Ba2MnPuSe5 (Cmc21)
functional: r2SCAN+rVV10
cell volume V (Z = 4): 1052 Å³
volume per atom: 29.22 Å³

Co4Mn11O24 (#8)
functional: r2SCAN+U
unit cell volume: 801.8 Å³
number of atoms in the cell: 78
volume per atom: 10.28 Å³

W9Al2Si (Immm)
functional: r²SCAN
volume of the unit cell: 368.6 Å³
number of atoms in the cell: 24

Tl2SiBrI5 (#107)
functional: PBE
unit-cell volume (Z = 2): 687.4 Å³

CdSn2O3 (#11)
functional: PBEsol
unit cell volume (12 atoms): 209.6 Å³

KSrI3 (#63)
functional: MS-B86bl
unit cell volume (20 atoms): 977.3 Å³

In3AsTe3 (Amm2)
functional: HSE06
volume of the unit cell: 477.8 Å³
number of atoms in the cell: 14
volume per atom: 34.13 Å³

AgCuIn2 (#139)
functional: r²SCAN
volume of the unit cell (Z = 2): 150.3 Å³

YCuTe2 (#166)
functional: r2SCAN+rVV10
cell volume (hexagonal axes, 12 atoms): 315.4 Å³

NaCaMgZrCo3Si3 (#129)
functional: r2SCAN+rVV10
cell volume V (20 atoms): 357.8 Å³
volume per atom: 17.89 Å³

Ti5Te (#12)
functional: HSE06
unit cell volume: 210.3 Å³
number of formula units Z: 2
volume per atom: 17.52 Å³

Sc3RhNi2Si2Ge (#6)
functional: r²SCAN
cell volume (Z = 1): 137.4 Å³